Computed values

| Formula | Symmetry | Functional | Spin polarisation at the Fermi level [%] |
|---|---|---|---|
| YAg$_2$CuF$_8$ | #2 | r²SCAN | 100 |